At the hybrid DFT (HSE06) level, FeIrSi2 (P4/mmm) (remark: doubtful: the cells may be in different spin or electronic states, so their differences needn't come from the stated change; without LO-TO splitting) shows a highest zone-center phonon of 331 cm-1.

At the EAM (force field) level, Pt4Pd3 (No. 71) (remark: without LO-TO splitting) shows a highest zone-center phonon of 199 cm-1.

According to DFT-PBEsol, TaIr2 (No. 63) (remark: without LO-TO splitting) has a highest zone-center phonon of 189 cm-1.

At the MACE-MPA-0 (machine-learned potential) level, Sr2Fe2OS2Cl2 (No. 139) (ε_[001] = -1%, uniaxial) (remark: without LO-TO splitting) shows a highest zone-center phonon of 283 cm-1.